Calculated properties

Compound & Space group & Theory & Shear modulus G [GPa] & E [GPa] & Poisson's ratio & Crystal density [g/cm³] & B [GPa] & A^U \\
\hline
Ti2AsSe2 & R-3m & r²SCAN+rVV10 & 31.2 & 77.7 & 0.25 & 5.43 & 45.5 & 2.1 \\
TlPrMo2O8 & #126 & r2SCAN meta-GGA & 27.6 & 70.1 & 0.27 & 5.76 & 49.8 & 0.39 \\